Calculated properties

crystal	space group	system	expt.	method	remark	result
Ag$_{3}$SbSe$_{2}$S$_{2}$	C2, monoclinic	valence-band holes	-	r2SCAN + SOC	The undoped crystal's own electrons and holes change the coefficient by 10 μV/K or more up to 10¹⁸ per cm³ at 600 K and up to 10¹⁹ at 900 K, and the second set's often at heavier doping and lower temperature too. Those values, of which some even have their sign reversed, hang on the gap, and on giving electrons and holes the same relaxation time. r2SCAN usually makes a gap too narrow. HSE06 gives these bands a gap of 1.07 eV	Seebeck coefficient at 300 K (doping 1e+18 per cm³) 448 μV/K; Seebeck coefficient at 300 K (doping 1e+19 per cm³) 257 μV/K; Seebeck coefficient at 300 K (doping 1e+20 per cm³) 119 μV/K; Seebeck coefficient at 300 K (doping 1e+21 per cm³) 77 μV/K
Sb$_{4}$Te$_{2}$S	R$\bar{3}$m, rhombohedral	-	-	r2SCAN+rVV10	-	electrons per atom (filled shells, Te 5p) 4.2; band centre from the Fermi level (filled shells, Te 5p) -3.36 eV; electrons per atom (filled shells, S 3p) 4.6; band centre from the Fermi level (filled shells, S 3p) -3.87 eV
BaCaAu$_{2}$Ga$_{2}$	P$\bar{3}$m1, trigonal	-	-	r2SCAN	-	daylight through a 10 nm film 27 %; width of hyperbolic range 0.01 eV; mean interband ε2 from 800 to 2500 nm 18
MgPtNbO$_{6}$	P4$_{2}$nm, tetragonal	-	-	r2SCAN	-	net magnetic moment 0.1 μB/atom
Y3Mg3Zn8	Immm	-	-	r2SCAN	-	bulk modulus 69 GPa
ZnInGaO4	R3m	interstitial Na	-	DD-RSH-CAM	-	transition level above valence band (+1/0) 4.44 eV; transition level below conduction band (+1/0) 0.03 eV
La$_{4}$SbTe$_{3}$	I4/mmm, tetragonal	-	-	r2SCAN+rVV10	-	states at the Fermi level 0.55 per eV per atom
Y3Mg3ZnGa2	P-62m	-	-	r2SCAN	-	shear modulus 41.2 GPa; Young's modulus 101 GPa; Poisson ratio 0.23; density 4.48 g/cm³; hydrostatic bulk modulus 62.8 GPa; universal anisotropy index 1.2
CuGePS	R3m	pair: Cu Ge	-	a learned potential, in random cells that it relaxed and DFT didn't	-	ordering energy by a learned potential, in cells that it relaxed and DFT didn't 179 meV per atom
Cs2AcUS4	P2/m	-	-	r2SCAN+rVV10	-	nearest neighbours (U–S) 2.86 Å; nearest neighbours (Ac–S) 2.98 Å; nearest neighbours (Cs–S) 3.48 Å
Y$_{6}$InAl$_{5}$	Immm, orthorhombic	-	-	r2SCAN	-	nearest neighbours (Y–Al) 3.12 Å; nearest neighbours (Y–In) 3.17 Å
AlSi$_{3}$C$_{3}$	P6$_{3}$/mcm, hexagonal	-	-	r2SCAN	-	density 3.14 g/cm³; cohesive energy 5.76 eV/atom; states at Fermi level 0.03 per eV per atom
4H-GaN	P63mc	temperature: 300	GaN (wurtzite, P63mc): thermal conductivity 215 W/(m K) (in the basal plane, low defect density, natural isotopes)	r2SCAN	-	lattice thermal conductivity in its best direction at 300 K by the Boltzmann equation in r2SCAN 183.93 W/(m K); mean lattice thermal conductivity with one isotope of each element at 300 K by the Boltzmann equation in r2SCAN 243.70 W/(m K); share of the heat-carrying phonons' scattering that is by four-phonon collisions at 300 K by the Boltzmann equation in r2SCAN 5.4 %; free path beyond which half of the heat is carried at 300 K by the Boltzmann equation in r2SCAN 288.0 nm; lattice thermal conductivity along a at 300 K by the Boltzmann equation in r2SCAN 183.93 W/(m K); lattice thermal conductivity along b at 300 K by the Boltzmann equation in r2SCAN 183.93 W/(m K)
monoclinic gallium(III) oxide	-	-	-	optB86b-vdW	-	elastic constant C33 315 GPa; elastic constant C44 50.0 GPa; elastic constant C66 89.9 GPa
SrZnSnF$_{6}$	P312, trigonal	-	-	r2SCAN	-	electrons per atom (filled shells, Zn 3d) 10; band centre from the valence band top (filled shells, Zn 3d) -4.53 eV; electrons per atom (filled shells, Sn 5s) 1.9; band centre from the valence band top (filled shells, Sn 5s) -3.34 eV; electrons per atom (filled shells, Sn 5p) 0.7; band centre from the valence band top (filled shells, Sn 5p) -4.54 eV
Ca4GeSi4O14·5H2O	P1	-	-	HSE06	-	computed band gap 5.8 eV
Ca$_{3}$Fe$_{2}$B$_{4}$C$_{4}$As$_{2}$	C2, monoclinic	double counting: fixed, bands: pbesol, kelvin: 600	-	PBEsol+DMFT at 600 K with a fixed double counting, paramagnetic	-	paramagnet's gap by DMFT 0.0 eV; mass enhancement by DMFT 3.62; electronic heat capacity coefficient γ by DMFT, per formula unit 47.8 mJ/(mol K²); paramagnet's largest lasting local moment along one axis by DMFT 1.55 μB; largest instantaneous local moment along one axis by DMFT 2.26 μB
cubic barium zirconate	-	Zr$_{i}$	-	HSE06	further charges may be stable	transition level above valence band (+2/0) 4.03 eV; transition level below conduction band (+2/0) 0.66 eV
YAu3Zn3	R-3	-	-	r2SCAN	-	colour CIELAB (L*) 83; colour CIELAB (a*) -1; colour CIELAB (b*) 3; colour CIELAB (C*) 4
C$_{16}$H$_{14}$Cl$_{2}$N$_{2}$O$_{2}$	P$\bar{1}$, triclinic	-	-	r2SCAN+rVV10	-	mean Bader basin volume (C) 9.6 Å³; mean Bader basin volume (H) 5.3 Å³; mean Bader basin volume (O) 16.7 Å³; mean Bader basin volume (N) 12.0 Å³; mean Bader basin volume (Cl) 30.1 Å³
AlTaS$_{4}$	P2/m, monoclinic	valence-band holes	-	r2SCAN + SOC	The undoped crystal's own electrons and holes change the coefficient by 10 μV/K or more up to 10¹⁸ per cm³ at 300 K, up to 10²⁰ at 600 K and up to 10²⁰ at 900 K, and the second set's often at heavier doping and lower temperature too. Those values, of which some even have their sign reversed, hang on the gap, and on giving electrons and holes the same relaxation time. r2SCAN usually makes a gap too narrow. HSE06 gives these bands a gap of 0.55 eV	highest power factor over relaxation time (with a coefficient of at least 100 microvolt per K, 300 K) 12 ×10¹⁰ W/(m K² s)
barium thiocyanate	C2/c, monoclinic	negative charge carriers (e⁻)	-	HSE06 + SOC	-	Seebeck coefficient at 900 K (doping 1e+18 per cm³) -789 μV/K; Seebeck coefficient at 900 K (doping 1e+19 per cm³) -591 μV/K; Seebeck coefficient at 900 K (doping 1e+20 per cm³) -392 μV/K; Seebeck coefficient at 900 K (doping 1e+21 per cm³) -192 μV/K
Si$_{3}$C	P$\bar{4}$m2, tetragonal	-	-	r2SCAN	-	elastic constant (C11) 241 GPa; elastic constant (C12) 58.7 GPa; elastic constant (C13) 82.1 GPa; elastic constant (C33) 261 GPa; elastic constant (C44) 126 GPa; elastic constant (C66) 74.5 GPa
Sr$_{3}$RhZn$_{3}$	C2/m, monoclinic	-	-	r2SCAN+rVV10	-	density 5.01 g/cm³; energy above competing phases 17 meV/atom; cohesive energy 2.66 eV/atom; states at Fermi level 0.61 per eV per atom
Sr$_{6}$YGa(BO$_{3}$)$_{6}$	R$\bar{3}$, rhombohedral	-	-	r2SCAN	-	mean Bader basin volume (Sr) 16.3 Å³; mean Bader basin volume (Y) 12.3 Å³; mean Bader basin volume (Ga) 7.0 Å³; mean Bader basin volume (B) 1.5 Å³; mean Bader basin volume (O) 14.8 Å³
BaCa3Zn	P21/m	-	-	r2SCAN	-	volume 42 Å³/atom
La$_{4}$CoRu$_{3}$Si$_{4}$	P$\bar{4}$m2, tetragonal	-	-	r2SCAN	-	absorption of a small sphere in water (400 to 700 nm) 14 μm²/μm³; absorption of a small sphere in water (700 to 1350 nm) 6.3 μm²/μm³
PtSi/Si(111) interface, with N segregation	-	-	-	r2SCAN with HSE06 band edges	this method failed its lab check	electron barrier 0.71 eV; hole barrier 0.41 eV
scandium niobate	I4$_{1}$/a, tetragonal	(100) facet	-	r2SCAN	-	surface energy 1.0 J/m2
double perovskite La$_{2}$CoTiO$_{6}$	-	-	-	r2SCAN+U	-	shear modulus 74 GPa; Young's modulus 194 GPa
Na4NdPu3S8	R-3m	-	-	r2SCAN	-	site moments without 4f moments (Pu) 4.74 μB
C$_{18}$H$_{10}$Cl$_{2}$O$_{2}$S$_{2}$	P$\bar{1}$, triclinic	-3.6% strain along [100], no Poisson relaxation	-	LDA	doubtful	mean electron effective mass 6.97 m_e